[r2SCAN] monoclinic Mg4AgIn7 [C2/m]: interband ε2 (0.5 eV) = 187, interband ε2 (0.75 eV) = 92, interband ε2 (1 eV) = 63, interband ε2 (1.25 eV) = 47, interband ε2 (1.5 eV) = 36, interband ε2 (2 eV) = 21
[r2SCAN] monoclinic CaCuP2O7 [P21/c]: mean phonon frequency (Ca) = 184 cm-1, mean phonon frequency (Cu) = 203 cm-1, mean phonon frequency (P) = 640 cm-1, mean phonon frequency (O) = 523 cm-1
[r2SCAN+U] tetragonal Cu2AsO4 [I41/amd]: magnetisation = 0.15 T, spin polarisation at Fermi level = -100 %
[r2SCAN+rVV10] orthorhombic Rb2As2P [Fmmm]: volume = 33.5 Å³/atom
[r2SCAN+rVV10] orthorhombic silver selenate (Ag2SeO4) [Fddd]: formation energy = -0.57 eV/atom; vs experiment: formation enthalpy -420.5 kJ/mol (298 K)
[r2SCAN] trigonal Ag2Zr(PO4)2 [P-3]: field gradient Vzz (Ag) = -9.63 ×10²¹ V/m², field gradient's asymmetry (Ag) = 0.00, field gradient Vzz (Zr) = -1.74 ×10²¹ V/m², field gradient's asymmetry (Zr) = 0.00, quadrupole coupling size (Zr) = 7.39 MHz, highest NQR line (Zr) = 2.22 MHz
[r2SCAN+rVV10] orthorhombic Ag3AsS4(010) grown on orthorhombic Rb2Se3(110): work of separation = 0.403 J/m², shortest distance across = 2.76 Å, interface dipole = 1.24 eV
[r2SCAN] LaRuGa [Pnma]: permittivity at 633 nm (ε1) = -3.7, permittivity at 633 nm (ε2) = 25